Computed values

Ag₃In₃Te₅Se (space group #8)
functional: HSE06 hybrid DFT
unit-cell volume: 637.4 Å³
number of formula units Z: 2

InAl₄S₇ (space group #31)
functional: r2SCAN meta-GGA
unit-cell volume (24 atoms): 583.2 Å³

rock-salt HfC (space group #225)
functional: SCAN
unit-cell volume: 98.81 Å³
number of atoms in the cell: 8

MoAlOCl₄ (space group #12)
functional: r2SCAN+rVV10
unit-cell volume (Z = 2): 302.4 Å³

Y₃Sc₇O₁₄ (space group #1)
functional: r2SCAN meta-GGA
unit-cell volume (24 atoms): 279.1 Å³
volume per atom: 11.63 Å³

MgRhIr2O8 (space group Immm)
functional: r2SCAN meta-GGA
unit-cell volume (24 atoms): 253.2 Å³

CsMnHfSbTe₂ (space group #63)
functional: r2SCAN+rVV10
unit-cell volume (24 atoms): 782.9 Å³

Ba₂TiSnO₆ (space group #225)
functional: PET-OMat-S+D3(BJ) (machine-learned potential)
unit-cell volume: 545.1 Å³
number of atoms in the cell: 40
volume per atom: 13.63 Å³

Ge₃Si₃N₈ (space group #174)
functional: PET-OMAD-S (machine-learned potential)
unit-cell volume: 159.3 Å³
number of formula units Z: 1

NbSSe (space group P-3m1)
functional: PBE+D3(BJ)
unit-cell volume: 119.6 Å³
number of formula units Z: 2

Hf₆V₂Ge (space group #1)
functional: r2SCAN meta-GGA
unit-cell volume: 1051 Å³
number of atoms in the cell: 54

Mg₃O₂(SeO₃) (space group #13)
functional: r2SCAN+rVV10
unit-cell volume (72 atoms): 751.0 Å³